Formula, Symmetry, Method, Remark, Result
SrCuBi, P4/nmm, PBEsol+D3(BJ), -, conventional cell volume (Z = 2) 149.3 Å³; volume per atom 24.88 Å³
HfTiN2, P-6m2, PBEsol, -, cell volume 42.61 Å³; number of formula units Z 1
SrPb3, Pm-3m, PBE+D3(BJ), -, cell volume V (Z = 1) 125.8 Å³
CrMnO4, Cmmm, PBE, -, volume of the unit cell (Z = 2) 114.3 Å³
NaSr2InI2Br4, P1, LDA, -, conventional cell volume (10 atoms) 356.3 Å³; volume per atom 35.63 Å³
W2NbC2Si, Amm2, r2SCAN, -, unit cell volume 150.8 Å³; number of formula units Z 2
Ag3Ni2O6, C2/m, r2SCAN, -, unit cell volume 255.6 Å³; number of atoms in the cell 22; volume per atom 11.62 Å³
KAu5, P6/mmm, LDA, -, cell volume 120.5 Å³; number of formula units Z 1
PbMn2STe2, Imm2, r2SCAN, not the ground state, volume of the conventional unit cell 392.6 Å³; number of formula units Z 2; volume per atom 32.71 Å³
Au2CdGeS3Te, Cm, r2SCAN, -, unit-cell volume (16 atoms) 399.0 Å³; volume per atom 24.94 Å³
WIrCo2, Cmcm, PBEsol, -, cell volume 196.4 Å³; number of formula units Z 4
Na3LiBr4, P-43m, r2SCAN, -, unit cell volume 255.2 Å³; number of formula units Z 1; volume per atom 31.90 Å³